DFT results

## PrRuAl4 in Pmma
r2SCAN meta-GGA results
remark: 4f moments left out
net magnetic moment: 0.00 μB per atom

## monoclinic NpScMg2N4 in P2/m
r2SCAN meta-GGA results
net magnetic moment: 0.25 μB per atom

## monoclinic IrRb4O4 in C2/m
r2SCAN meta-GGA results
net magnetic moment: 0.00 μB per atom

## trigonal FeKO6Br in P312, P = 5 GPa
B1WC results
net magnetic moment: 0.22 μB per atom

## monoclinic FeCaKCl5 in C2/c
r2SCAN+U+rVV10 results
net magnetic moment: 0.00 μB per atom

## orthorhombic Cd2CaS3 in Imm2
r2SCAN+rVV10 results
net magnetic moment: 0.00 μB per atom

## monoclinic CrNbHfN3 in C2
HSE06 hybrid DFT results
net magnetic moment: 0.42 μB per atom

## monoclinic WLiO3 in Cc
r2SCAN+U results
remark: the magnetic order is undecided
net magnetic moment: 0.20 μB per atom

## tetragonal Ga3Co2Mn in P4/mmm, (110) plane strained biaxially by -3.6%, remaining dimensions unchanged
r2SCAN+rVV10 results
net magnetic moment: 0.41 μB per atom

## tetragonal Cu3Ni12Mn in P4/mmm
r2SCAN meta-GGA results
net magnetic moment: 0.68 μB per atom

## trigonal AlAuBe2O4 in P-3m1
r2SCAN meta-GGA results
net magnetic moment: 0.00 μB per atom

## CuCrP2Se6 in C2
r2SCAN+rVV10 results
net magnetic moment: 0.30 μB per atom

## orthorhombic Eu3LiSiO4Cl3 in Pmna
r2SCAN meta-GGA results
net magnetic moment: 1.75 μB per atom

## RbGdTe2O8 in C2/c
r2SCAN meta-GGA results
net magnetic moment: 0.00 μB per atom

## orthorhombic MoV5 in Cmmm
r2SCAN meta-GGA results
net magnetic moment: 0.00 μB per atom

## monoclinic PuSrRb2O4 in P2/m
r2SCAN meta-GGA results
net magnetic moment: 0.00 μB per atom